Computed values

HSE06@PBE predicts that a (11-20)-oriented surface of HgAs2O6 in P-31m (9.9 Å thick) has a calculated VBM–CBM gap of 3.16 eV.